{"formula": "Cs2Pt3Se4", "sg": "No. 69", "xc": "r2SCAN+rVV10", "⟨q_Bader⟩(Cs) [e]": 0.80, "⟨q_Bader⟩(Pt) [e]": -0.07, "⟨q_Bader⟩(Se) [e]": -0.34}
{"formula": "BaCuGe2", "sg": "No. 166", "xc": "DFT (r2SCAN)", "⟨q_Bader⟩(Ba) [e]": 1.14, "⟨q_Bader⟩(Cu) [e]": -0.23, "⟨q_Bader⟩(Ge) [e]": -0.45}
{"formula": "RbSr2SbO5", "sg": "No. 71", "xc": "DFT (r2SCAN)", "⟨q_Bader⟩(Rb) [e]": 0.83, "⟨q_Bader⟩(Sr) [e]": 1.59, "⟨q_Bader⟩(Sb) [e]": 3.00, "⟨q_Bader⟩(O) [e]": -1.40}
{"formula": "Ti2Pd9Ge", "sg": "No. 123", "xc": "DFT (r2SCAN)", "⟨q_Bader⟩(Ti) [e]": 1.59, "⟨q_Bader⟩(Pd) [e]": -0.40, "⟨q_Bader⟩(Ge) [e]": 0.44}
{"formula": "Ge5SbTe7", "sg": "No. 8", "xc": "r2SCAN+rVV10", "⟨q_Bader⟩(Ge) [e]": 0.40, "⟨q_Bader⟩(Sb) [e]": 0.55, "⟨q_Bader⟩(Te) [e]": -0.37}
{"formula": "Sr3Mg11", "sg": "No. 71", "xc": "DFT (r2SCAN)", "⟨q_Bader⟩(Sr) [e]": 1.25, "⟨q_Bader⟩(Mg) [e]": -0.34}
{"formula": "Sc2ZrTe4", "sg": "C2/m", "xc": "r2SCAN+rVV10", "⟨q_Bader⟩(Sc) [e]": 1.60, "⟨q_Bader⟩(Zr) [e]": 1.46, "⟨q_Bader⟩(Te) [e]": -1.16}
{"formula": "Ti4InC2S", "sg": "No. 187", "xc": "DFT (r2SCAN)", "⟨q_Bader⟩(Ti) [e]": 1.57, "⟨q_Bader⟩(In) [e]": -0.82, "⟨q_Bader⟩(C) [e]": -2.08, "⟨q_Bader⟩(S) [e]": -1.29}
{"formula": "SrInGa2", "sg": "No. 62", "xc": "DFT (r2SCAN)", "⟨q_Bader⟩(Sr) [e]": 1.38, "⟨q_Bader⟩(In) [e]": -0.16, "⟨q_Bader⟩(Ga) [e]": -0.61}
{"formula": "Ca3Pd2Sb4", "sg": "No. 12", "xc": "r2SCAN+rVV10", "⟨q_Bader⟩(Ca) [e]": 1.39, "⟨q_Bader⟩(Pd) [e]": -0.65, "⟨q_Bader⟩(Sb) [e]": -0.72}
{"formula": "Mg(HF)2(AsF6)2", "sg": "No. 2", "xc": "r2SCAN+rVV10", "⟨q_Bader⟩(Mg) [e]": 1.81, "⟨q_Bader⟩(As) [e]": 3.27, "⟨q_Bader⟩(H) [e]": 0.77, "⟨q_Bader⟩(F) [e]": -0.71}
{"formula": "MnFeGe", "sg": "No. 62", "xc": "DFT (r2SCAN)", "⟨q_Bader⟩(Mn) [e]": 0.43, "⟨q_Bader⟩(Fe) [e]": 0.10, "⟨q_Bader⟩(Ge) [e]": -0.54}
{"formula": "TiPtCu2", "sg": "P21/m", "xc": "DFT (r2SCAN)", "⟨q_Bader⟩(Ti) [e]": 1.54, "⟨q_Bader⟩(Pt) [e]": -1.14, "⟨q_Bader⟩(Cu) [e]": -0.20}
{"formula": "La3Pd4Sn7", "sg": "No. 12", "xc": "DFT (r2SCAN)", "⟨q_Bader⟩(La) [e]": 1.50, "⟨q_Bader⟩(Pd) [e]": -0.95, "⟨q_Bader⟩(Sn) [e]": -0.10}
{"formula": "ZrTi6Mo2", "sg": "No. 164", "xc": "DFT (r2SCAN)", "⟨q_Bader⟩(Zr) [e]": 0.31, "⟨q_Bader⟩(Ti) [e]": 0.36, "⟨q_Bader⟩(Mo) [e]": -1.24}
{"formula": "Sn3(PO4)2", "sg": "No. 14", "xc": "DFT (r2SCAN)", "⟨q_Bader⟩(Sn) [e]": 1.49, "⟨q_Bader⟩(P) [e]": 3.87, "⟨q_Bader⟩(O) [e]": -1.53}
{"formula": "Li2CuAs", "sg": "No. 194", "xc": "DFT (r2SCAN)", "⟨q_Bader⟩(Li) [e]": 0.86, "⟨q_Bader⟩(Cu) [e]": -0.15, "⟨q_Bader⟩(As) [e]": -1.57}
{"formula": "CaNiPtO4", "sg": "No. 74", "xc": "r2SCAN+U", "⟨q_Bader⟩(Ca) [e]": 1.58, "⟨q_Bader⟩(Ni) [e]": 1.31, "⟨q_Bader⟩(Pt) [e]": 1.56, "⟨q_Bader⟩(O) [e]": -1.11}
{"formula": "TaFeAs", "sg": "Pnma", "xc": "DFT (r2SCAN)", "⟨q_Bader⟩(Ta) [e]": 1.20, "⟨q_Bader⟩(Fe) [e]": -0.04, "⟨q_Bader⟩(As) [e]": -1.16}
{"formula": "Sr2AgZn", "sg": "No. 123", "xc": "DFT (r2SCAN)", "⟨q_Bader⟩(Sr) [e]": 1.26, "⟨q_Bader⟩(Ag) [e]": -1.28, "⟨q_Bader⟩(Zn) [e]": -1.24}
{"formula": "Mg5RhPd6", "sg": "No. 71", "xc": "DFT (r2SCAN)", "⟨q_Bader⟩(Mg) [e]": 1.59, "⟨q_Bader⟩(Rh) [e]": -0.59, "⟨q_Bader⟩(Pd) [e]": -1.22}
{"formula": "Zn2GaV3O11", "sg": "P-1", "xc": "DFT (r2SCAN)", "⟨q_Bader⟩(Zn) [e]": 1.44, "⟨q_Bader⟩(Ga) [e]": 2.06, "⟨q_Bader⟩(V) [e]": 2.30, "⟨q_Bader⟩(O) [e]": -1.08}
{"formula": "Ba4PtN", "sg": "C2/m", "xc": "r2SCAN+rVV10", "⟨q_Bader⟩(Ba) [e]": 0.87, "⟨q_Bader⟩(Pt) [e]": -1.67, "⟨q_Bader⟩(N) [e]": -1.83}
{"formula": "TlCaPS4", "sg": "No. 11", "xc": "r2SCAN+rVV10", "⟨q_Bader⟩(Tl) [e]": 0.69, "⟨q_Bader⟩(Ca) [e]": 1.55, "⟨q_Bader⟩(P) [e]": 1.58, "⟨q_Bader⟩(S) [e]": -0.96}